Calculated properties

formula, symmetry, functional, nearest neighbours (Ge–Ge) [Å], nearest neighbours (U–Ge) [Å], nearest neighbours (U–Te) [Å]
UGeTe, I4/mmm, DFT-r2SCAN, 2.91, 3.02, 3.14